Calculated properties

SbAlF6 [R-3], on the lattice of IrAlF6 / DFT-PBEsol / calculated band gap 4.17 eV
orthorhombic PZO (PbZrO₃) [#62], free carriers (electrons) / HSE06+SOC / max. power factor/τ (T = 600 K) 19 ×10¹⁰ W/(m K² s) / max. power factor/τ (T = 900 K) 34 ×10¹⁰ W/(m K² s)
Ca₀.₈₇₅Sr₀.₁₂₅SiO₃ [#2], statistically disordered mixed crystal / DFT-r2SCAN / volume per atom 12.7 Å^3/atom
SrPd4Si2 [P42/mnm] / DFT-r2SCAN / energy width ΔE of the hyperbolic window 0.00 eV / average interband ε₂ between 800 and 2500 nm 36
Pd7Ge2Bi [I4/mmm] / DFT-r2SCAN / Fermi-level DOS including spin-orbit effects 0.40 per eV per atom
orthorhombic BiMnRhSe₄ [#74] / r²SCAN+rVV10 / maximum local magnetic moment 4.14 μB / saturation magnetization 0.00 T / magnitude of the spin polarization at the Fermi level 0.00 % / energy of the lowest non-ferromagnetic order relative to the ferromagnetic state -44 meV per magnetic atom
monoclinic AgTa₄Se₆S₂ [#12] / r²SCAN+rVV10 / calculated band gap 0.00 eV
tetragonal Sr₅OS₄ [#79] / DFT-r2SCAN (remark: signs depend on the cell's orientation) / SHG tensor component d33 1.73 pm/V / SHG tensor component d31 -0.14 pm/V
monoclinic Cu₂Pd₃O₈ [#12] / r²SCAN+SOC / μ_orb of Cu (spins ∥ b) 0.028 μB / local orbital moment on Cu with [1 0 0.90] as the spin quantisation axis 0.034 μB
58.2SiO₂·22Al₂O₃·19.9Y₂O₃ glass / a learned potential / ρ_mass 3.307 g/cm³ / atomic number density ρ_0 74.741 atoms/nm³ / coordination number averaged over all cations 4.809
triclinic AuSbF₆ [#2] / DFT-r2SCAN / electron effective mass at 10° from [10−1] 0.56 m_e / electron effective mass at 24° from [1−11] 1.0 m_e / m_e* at 8° from b 1.1 m_e
monoclinic KNaBiS₂ [#7] / r²SCAN+rVV10 / bulk modulus B_0 21 GPa
monoclinic YCrOTe₂ [#12], 600 K / DFT-r2SCAN / median mean free path (MFP) of heat-conducting phonons 9.2 nm / median group velocity of heat-carrying phonons 2.0 km/s / median τ_ph (heat carriers) 4.7 ps
ScIn2Te2S2 [Cm] / PET-OMAD-S (machine-learned potential) (remark: without LO-TO splitting) / ω_max(Γ) 272 cm-1
tetragonal Zn₂SiTe₄ [#111] / r²SCAN+rVV10 / volume per atom 31.1 Å^3/atom
orthorhombic Ag₂GeTe₃ [#36] / r²SCAN+rVV10 / one-dimensional r.m.s. amplitude of vibration of silver atoms at 0 K 0.056 Å / one-dimensional r.m.s. amplitude of vibration of germanium atoms at 0 K 0.045 Å / one-dimensional r.m.s. amplitude of vibration of tellurium atoms at 0 K 0.045 Å
monoclinic BaIr₄S₈ [#12] / HSE06+SOC / intrinsic electrical conductivity in the most conductive direction divided by the relaxation time at 900 K 0.00039 ×10¹⁸ per Ω m s / second-highest principal conductivity over scattering time at 900 K without doping 0.00038 ×10¹⁸ per Ω m s / undoped electrical conductivity over relaxation time along the third principal axis at 900 K 0.00019 ×10¹⁸ per Ω m s
MnTcO3 [R3c] / r²SCAN+U / formation enthalpy -1.86 eV per atom
orthorhombic FePd₃O₆ [#65] / r²SCAN+U / 11 component of the elastic stiffness tensor in Voigt notation 332 GPa / 12 component of the elastic stiffness tensor in Voigt notation 149 GPa / 13 component of the elastic stiffness tensor in Voigt notation 123 GPa / 22 component of the elastic stiffness tensor in Voigt notation 356 GPa / 23 component of the elastic stiffness tensor in Voigt notation 145 GPa / 33 component of the elastic stiffness tensor in Voigt notation 303 GPa
RaCrF6 [R-3m] / DFT-r2SCAN / volume per atom 14.6 Å^3/atom
cubic Pb₂Os₂O₇ [#227] / DFT-HSE06 / calculated band gap 0.18 eV
BaIr2Cu [R3m] / DFT-r2SCAN / optical dielectric constant (real part, 633 nm) 4.5 / imaginary part of the dielectric constant at a wavelength of 633 nm 13
orthorhombic RhIr₅Al₆ [#65] / DFT-r2SCAN / bare plasma frequency ω_pl 4.25 eV / r.m.s. Fermi speed 6.66 ×10⁵ m/s / product of electrical resistivity ρ and carrier mean free path λ 23.0 ×10⁻¹⁶ Ω m² / minimum plasma energy ħω_p 4.15 eV / highest plasma frequency ω_p in any direction 4.36 eV / product of bulk resistivity and mean free path (ρ_0λ) along the optimal axis 21.7 ×10⁻¹⁶ Ω m²
trigonal CsTlWCl₆ [#149] / r²SCAN+U+rVV10 / E(VB) − E(VB−1) in the spin channel of the valence-band maximum 0.34 eV
tetragonal AgCaSbO₄ [#82] / DFT-PBEsol / calculated lowest direct bandgap 1.094 eV
cubic Yb₆Cu₁₆Al₇ [#225] / DFT-r2SCAN / magnetic moment per atom 0.01 μ_B/atom
monoclinic YIn₃S₆ [#11], 300 K / DFT-r2SCAN / 50% quantile of the κ_L-weighted phonon frequency distribution 38 cm-1 / 90% quantile of the κ_L-weighted phonon frequency distribution 118 cm-1
Sm2Hg2W3O12(SeO4) [P1] / r²SCAN+rVV10 / volume per atom 15.6 Å^3/atom
RhCoP [F-43m] / DFT-r2SCAN / volume per atom 12.6 Å^3/atom
Sr3CaSiGeO8 [C2] / BLYP+D3(BJ) / formation enthalpy -3.09 eV per atom
orthorhombic Y₂PtCuAl₄ [#38] / DFT-r2SCAN / ε″ (interband, 3 eV) 13 / ε″ (interband, 5 eV) 8.8
ScCoGa4 [Cmcm] / DFT-r2SCAN / 11 component of the elastic stiffness tensor in Voigt notation 178 GPa / 12 component of the elastic stiffness tensor in Voigt notation 56.0 GPa / 13 component of the elastic stiffness tensor in Voigt notation 87.6 GPa / 22 component of the elastic stiffness tensor in Voigt notation 197 GPa / 23 component of the elastic stiffness tensor in Voigt notation 82.2 GPa / 33 component of the elastic stiffness tensor in Voigt notation 135 GPa